Computed values

- BaTe2O6 [Cmcm], at 300 K: DFT (r2SCAN) κ_lat (a axis) 2.5 W m-1 K-1, κL along b 0.67 W m-1 K-1, κL,c 2.2 W m-1 K-1
- MgFeV(P2O7)2 [P1, no. 1]: r2SCAN+U electron occupation of the 2p subshell per oxygen atom 5.1, O 2p-band center vs. VBM (occupied states) -4.45 eV
- NaClF4 [I-4m2, no. 119]: DFT (r2SCAN) energy separation between the two highest valence bands 0.61 eV
- BaGd2O4(1 1 0) slab [Fd-3m, no. 227], half a plane of Gd termination above O, from the bulk band edges: hybrid DFT (HSE06) CBM depth below vacuum -0.52 eV
- cubic Au(111) on a rhombohedral Ti2O3(0001) substrate: r2SCAN+rVV10 shortest distance across the interface 2.79 angstrom
- Cs3Cu2MnCl9 [P-3m1, no. 164]: r2SCAN+U+rVV10 net magnetic moment μ 0.20 μB/atom
- Pt2AuZn3 [P4/mmm]: DFT-PBEsol formation energy from the elements -0.45 eV atom⁻¹
- Na2FeN2 [Ibam], double counting: following, bands: r2scan, kelvin: 600: r2SCAN+DMFT at 600 K, paramagnetic band gap of the paramagnetic state from DMFT 0.0 eV, DMFT long-time local moment along one axis in the paramagnetic state, maximum over sites 0.93 μ_B, largest DMFT instantaneous on-site magnetic moment (z component) 1.98 μ_B
- Cs2IrCl2F4 [I4/mmm, no. 139]: r2SCAN+rVV10 calculated VBM–CBM gap 0.53 eV
- In4Se3 [Pnnm, no. 58], holes: r2SCAN + SOC (remark: The undoped crystal's own electrons and holes change the coefficient by 10 μV/K or more up to 10¹⁸ per cm³ at 600 K and up to 10¹⁹ at 900 K, and the second set's often at heavier doping and lower temperature too. Those values, of which some even have their sign reversed, hang on the gap, and on giving electrons and holes the same relaxation time. r2SCAN usually makes a gap too narrow. HSE06 gives these bands a gap of 0.59 eV) thermoelectric power at room temperature and a carrier density of 1e+18 cm⁻³ 374 uV/K, thermoelectric power at room temperature and a carrier density of 1e+19 cm⁻³ 179 uV/K, thermoelectric power at room temperature and a carrier density of 1e+20 cm⁻³ 44 uV/K
- SrNi2In5 [Immm, no. 71]: DFT (r2SCAN) reflectance dip wavelength 520 nm, reflectance at the dip 52 %
- chalcopyrite CuGaSe2 [I-42d, no. 122]: the RPA on formation and cohesion (on r2SCAN's orbitals) RPA energy of formation ΔEf -0.61 eV atom⁻¹, cohesive energy in the random-phase approximation 3.29 eV atom⁻¹; vs experiment: formation enthalpy = -316.6 kJ/mol, cohesive energy = 3.456 eV per atom (heat of atomization)